Calculated properties

Sr2ZrSnO6 (P4/mmm) / AM05 / conventional cell volume: 139.4 Å³ / number of atoms in the cell: 10